With GGA-PBEsol, we obtain for Y₂ScAlO₆ (I4/m) a cell volume (20 atoms) of 221.0 Å³.

With r²SCAN, we obtain for Ge₂Si₃ (R3̄m) a cell volume V (hexagonal axes) of 632.6 Å³ and a number of formula units Z of 6.

With r²SCAN, we obtain for CaTb₃Mn₄O₁₂ (Pm) a cell volume (20 atoms) of 219.6 Å³.

Calculations on hcp Pt (P6₃/mmc) with EAM (force field) yield a volume of the unit cell of 30.15 Å³ and a number of atoms in the cell of 2.

Calculations on RhCoAl₂ (Fm3̄m) with GGA-PBEsol yield a cell volume (Z = 4) of 196.3 Å³ and a volume per atom of 12.27 Å³.

Calculations on MnGeF₈ (C2/m) with r2SCAN+rVV10 yield a cell volume (Z = 2) of 226.8 Å³.

Calculations on WFeNi2 (I-4m2) with r²SCAN yield a volume of the conventional unit cell of 94.80 Å³ and a number of formula units Z of 2.

With HSE, we obtain for Sr₃GeO₅ (P4/ncc) a unit cell volume of 574.6 Å³ and a number of formula units Z of 4.

With GGA-PBE, we obtain for RbEuF₃ (Pnma) a unit cell volume (Z = 4) of 423.2 Å³.

Calculations on CsUTiTe5 (Pmma) with r2SCAN+rVV10 yield a unit cell volume (16 atoms) of 538.1 Å³.

Calculations on Co₂RuAl₃ (P4/mmm) with r²SCAN yield a unit cell volume of 72.48 Å³ and a number of atoms in the cell of 6.

With GFN1-xTB (tight binding), we obtain for ST12 Ge a unit cell volume of 268.6 Å³ and a number of atoms in the cell of 12.

With HSE, we obtain for HfNbV₄ (F4̄3m) a conventional cell volume of 368.4 Å³, a number of atoms in the cell of 24 and a volume per atom of 15.35 Å³.

With r²SCAN, we obtain for La₂NiFeO₆ (C2/m) a volume of the unit cell of 233.6 Å³ and a number of formula units Z of 2.

Calculations on Gd₆As₂PSb₃ (C2/m) with GGA-PBEsol yield a volume of the conventional unit cell (24 atoms) of 634.7 Å³.

Calculations on beta-BaHf(PO₄)₂ with r²SCAN yield a unit cell volume (Z = 1) of 180.4 Å³.

With r²SCAN, we obtain for HfMn₃Co₈Si₄ (Pm3̄m) a unit-cell volume of 183.0 Å³ and a number of formula units Z of 1.

With r²SCAN, we obtain for cubic CaZrO₃ a volume of the conventional unit cell of 69.50 Å³, a number of formula units Z of 1 and a volume per atom of 13.90 Å³.

Calculations on spinel CoFe₂O₄ (Fd3̄m) with GGA-PBEsol (remark: doubtful) yield a unit cell volume of 540.5 Å³, a number of formula units Z of 8 and a volume per atom of 9.652 Å³.

Calculations on Na4H3F (Pm-3m) with r2SCAN+D3(BJ) yield a unit cell volume (Z = 1) of 103.1 Å³.

With GGA-PBEsol, we obtain for delta-HfN a cell volume (8 atoms) of 91.69 Å³.

With r2SCANh, we obtain for Cu₄TiS₄ (I4̄2m) a cell volume V of 310.9 Å³ and a number of formula units Z of 2.

Calculations on SrSc₂O₄ (Fd3̄m) with r2SCAN+D3(BJ) yield a unit cell volume (56 atoms) of 785.6 Å³.

With GGA-PBE, we obtain for α-Ti a unit cell volume (2 atoms) of 34.78 Å³.